DFT results

According to r2SCAN, Hf2Mo3Si4 (space group P21/c) has a Hf 5d contribution to N(EF) in states per eV per Hf atom of 0.54, a Mo 4d contribution to N(EF) in states per eV per Mo atom of 1.13 and a Si 3p contribution to N(EF) in states per eV per Si atom of 0.12. According to r2SCAN, Ca2Ni4RhGe3 (space group P-4m2) has a Ca 3d contribution to N(EF) in states per eV per Ca atom of 0.36, a Ni 3d contribution to N(EF) in states per eV per Ni atom of 0.90, a Rh 4d contribution to N(EF) in states per eV per Rh atom of 1.46, a Ge 4s contribution to N(EF) in states per eV per Ge atom of 0.063 and a Ge 4p contribution to N(EF) in states per eV per Ge atom of 0.51. According to r2SCAN, Cu3Ag2Au4 (space group C2/m) has a Cu 3d contribution to N(EF) in states per eV per Cu atom of 0.098, an Ag 4d contribution to N(EF) in states per eV per Ag atom of 0.050 and an Au 5d contribution to N(EF) in states per eV per Au atom of 0.073. According to r2SCAN, YNi6Si6 (space group P-4b2) has an Y 4d contribution to N(EF) in states per eV per Y atom of 0.35, a Ni 3d contribution to N(EF) in states per eV per Ni atom of 0.31 and a Si 3p contribution to N(EF) in states per eV per Si atom of 0.16. At the r2SCAN level, SrCaAgIn (space group F-43m) shows a Sr 4d contribution to N(EF) in states per eV per Sr atom of 0.63, a Ca 3d contribution to N(EF) in states per eV per Ca atom of 0.41, an Ag 4d contribution to N(EF) in states per eV per Ag atom of 0.071, an In 5s contribution to N(EF) in states per eV per In atom of 0.013 and an In 5p contribution to N(EF) in states per eV per In atom of 1.37. According to r2SCAN, AgAu8Ga6 (space group R-3) has an Ag 4d contribution to N(EF) in states per eV per Ag atom of 0.044, an Au 5d contribution to N(EF) in states per eV per Au atom of 0.079, a Ga 4s contribution to N(EF) in states per eV per Ga atom of 0.10 and a Ga 4p contribution to N(EF) in states per eV per Ga atom of 0.31. At the r2SCAN level, Sr2Zn2Si (space group C2/m) shows a Sr 4d contribution to N(EF) in states per eV per Sr atom of 0.59, a Zn 3d contribution to N(EF) in states per eV per Zn atom of 0.005 and a Si 3p contribution to N(EF) in states per eV per Si atom of 0.19. According to r2SCAN, Fe2CoSn (space group F-43m) has a Fe 3d contribution to N(EF) in states per eV per Fe atom of 0.94, a Co 3d contribution to N(EF) in states per eV per Co atom of 1.24, a Sn 5s contribution to N(EF) in states per eV per Sn atom of 0.032 and a Sn 5p contribution to N(EF) in states per eV per Sn atom of 0.25. According to r2SCAN, Y2MnRh3Ge4 (space group P-4m2) has an Y 4d contribution to N(EF) in states per eV per Y atom of 0.60, a Mn 3d contribution to N(EF) in states per eV per Mn atom of 0.47, a Rh 4d contribution to N(EF) in states per eV per Rh atom of 0.50, a Ge 4s contribution to N(EF) in states per eV per Ge atom of 0.029 and a Ge 4p contribution to N(EF) in states per eV per Ge atom of 0.35. According to r2SCAN, Y3Ni2Al9 (space group Immm) has an Y 4d contribution to N(EF) in states per eV per Y atom of 0.70, a Ni 3d contribution to N(EF) in states per eV per Ni atom of 0.35 and an Al 3p contribution to N(EF) in states per eV per Al atom of 0.20. At the r2SCAN level, CoNi14Cu (space group Amm2) shows a Co 3d contribution to N(EF) in states per eV per Co atom of 0.86, a Ni 3d contribution to N(EF) in states per eV per Ni atom of 1.11 and a Cu 3d contribution to N(EF) in states per eV per Cu atom of 0.26. At the r²SCAN+rVV10 level, Sr3Zn2Sb4 (space group C2/m) shows a Sr 4d contribution to N(EF) in states per eV per Sr atom of 0.081, a Zn 3d contribution to N(EF) in states per eV per Zn atom of 0.003, a Sb 5s contribution to N(EF) in states per eV per Sb atom of 0.010 and a Sb 5p contribution to N(EF) in states per eV per Sb atom of 0.15. According to r2SCAN, LaRh2Sn (space group R-3m) has a La 5d contribution to N(EF) in states per eV per La atom of 0.42, a La 4f contribution to N(EF) in states per eV per La atom of 0.063, a Rh 4d contribution to N(EF) in states per eV per Rh atom of 0.37, a Sn 5s contribution to N(EF) in states per eV per Sn atom of 0.024 and a Sn 5p contribution to N(EF) in states per eV per Sn atom of 0.42. At the r²SCAN+rVV10 level, BiSb3 (space group R-3m) shows a Bi 6s contribution to N(EF) in states per eV per Bi atom of 0.012, a Bi 6p contribution to N(EF) in states per eV per Bi atom of 0.090, a Sb 5s contribution to N(EF) in states per eV per Sb atom of 0.012 and a Sb 5p contribution to N(EF) in states per eV per Sb atom of 0.051. According to r2SCAN, RhPtZn6 (space group Pmm2) has a Rh 4d contribution to N(EF) in states per eV per Rh atom of 0.48, a Pt 5d contribution to N(EF) in states per eV per Pt atom of 0.21 and a Zn 3d contribution to N(EF) in states per eV per Zn atom of 0.007. At the r2SCAN level, Ti2Ge (space group P63/mmc) shows a Ti 3d contribution to N(EF) in states per eV per Ti atom of 0.11, a Ge 4s contribution to N(EF) in states per eV per Ge atom of 0.003 and a Ge 4p contribution to N(EF) in states per eV per Ge atom of 0.011. According to r2SCAN, HfRhPtGa (space group I-4m2) has a Hf 5d contribution to N(EF) in states per eV per Hf atom of 0.13, a Rh 4d contribution to N(EF) in states per eV per Rh atom of 0.13, a Pt 5d contribution to N(EF) in states per eV per Pt atom of 0.076, a Ga 4s contribution to N(EF) in states per eV per Ga atom of 0.002 and a Ga 4p contribution to N(EF) in states per eV per Ga atom of 0.10. According to r2SCAN, Sr2Mg3Zn6 (space group Cmmm) has a Sr 4d contribution to N(EF) in states per eV per Sr atom of 0.86 and a Zn 3d contribution to N(EF) in states per eV per Zn atom of 0.006. According to r2SCAN, MnPd9Bi2 (space group P4/mmm) has a Mn 3d contribution to N(EF) in states per eV per Mn atom of 0.078, a Pd 4d contribution to N(EF) in states per eV per Pd atom of 0.19, a Bi 6s contribution to N(EF) in states per eV per Bi atom of 0.017 and a Bi 6p contribution to N(EF) in states per eV per Bi atom of 0.21. At the r²SCAN+rVV10 level, Sn6TeSe5 (space group C2/m) shows a Sn 5s contribution to N(EF) in states per eV per Sn atom of 0.00, a Sn 5p contribution to N(EF) in states per eV per Sn atom of 0.002, a Te 5s contribution to N(EF) in states per eV per Te atom of 0.001, a Te 5p contribution to N(EF) in states per eV per Te atom of 0.001 and a Se 4p contribution to N(EF) in states per eV per Se atom of 0.001. At the r2SCAN level, MnNiAu (space group Cmcm) shows a Mn 3d contribution to N(EF) in states per eV per Mn atom of 0.22, a Ni 3d contribution to N(EF) in states per eV per Ni atom of 0.43 and an Au 5d contribution to N(EF) in states per eV per Au atom of 0.073. According to r²SCAN+rVV10, BaPtAs2 (space group P2/m) has a Ba 5d contribution to N(EF) in states per eV per Ba atom of 0.12, a Pt 5d contribution to N(EF) in states per eV per Pt atom of 0.045, an As 4s contribution to N(EF) in states per eV per As atom of 0.014 and an As 4p contribution to N(EF) in states per eV per As atom of 0.096. According to r2SCAN, Ti3ZnC2 (space group P63/mmc) has a Ti 3d contribution to N(EF) in states per eV per Ti atom of 0.51, a Zn 3d contribution to N(EF) in states per eV per Zn atom of 0.012 and a C 2p contribution to N(EF) in states per eV per C atom of 0.054. At the r²SCAN+rVV10 level, La6SnAs2Se3 (space group C2/m) shows a Se 4p contribution to N(EF) in states per eV per Se atom of 0.054. According to r2SCAN, Nb2Ru5B2Sb (space group P4/mbm) has a Nb 4d contribution to N(EF) in states per eV per Nb atom of 0.41, a Ru 4d contribution to N(EF) in states per eV per Ru atom of 0.18, a B 2p contribution to N(EF) in states per eV per B atom of 0.045, a Sb 5s contribution to N(EF) in states per eV per Sb atom of 0.007 and a Sb 5p contribution to N(EF) in states per eV per Sb atom of 0.024. According to r2SCAN, Sc12ZrAl3 (space group P4/mmm) has a Sc 3d contribution to N(EF) in states per eV per Sc atom of 0.81, a Zr 4d contribution to N(EF) in states per eV per Zr atom of 1.64 and an Al 3p contribution to N(EF) in states per eV per Al atom of 0.19. According to r2SCAN, La2MnRh3As4 (space group P-4m2) has a La 5d contribution to N(EF) in states per eV per La atom of 0.32, a La 4f contribution to N(EF) in states per eV per La atom of 0.083, a Mn 3d contribution to N(EF) in states per eV per Mn atom of 0.41, a Rh 4d contribution to N(EF) in states per eV per Rh atom of 0.53, an As 4s contribution to N(EF) in states per eV per As atom of 0.044 and an As 4p contribution to N(EF) in states per eV per As atom of 0.26. According to r2SCAN, VZn13 (space group C2/m) has a V 3d contribution to N(EF) in states per eV per V atom of 1.25 and a Zn 3d contribution to N(EF) in states per eV per Zn atom of 0.007. At the r2SCAN level, MgCu9In2 (space group R-3m) shows a Cu 3d contribution to N(EF) in states per eV per Cu atom of 0.11, an In 5s contribution to N(EF) in states per eV per In atom of 0.12 and an In 5p contribution to N(EF) in states per eV per In atom of 0.54. According to r2SCAN, Ca2Zn3Al5 (space group P-4m2) has a Ca 3d contribution to N(EF) in states per eV per Ca atom of 0.30, a Zn 3d contribution to N(EF) in states per eV per Zn atom of 0.008 and an Al 3p contribution to N(EF) in states per eV per Al atom of 0.26. At the r2SCAN level, Sc6Cu2O (space group P21/c) shows a Sc 3d contribution to N(EF) in states per eV per Sc atom of 0.16, a Cu 3d contribution to N(EF) in states per eV per Cu atom of 0.024 and an O 2p contribution to N(EF) in states per eV per O atom of 0.011. At the r2SCAN level, Au8Al2Sn (space group C2/m) shows an Au 5d contribution to N(EF) in states per eV per Au atom of 0.068, an Al 3p contribution to N(EF) in states per eV per Al atom of 0.27, a Sn 5s contribution to N(EF) in states per eV per Sn atom of 0.10 and a Sn 5p contribution to N(EF) in states per eV per Sn atom of 0.44.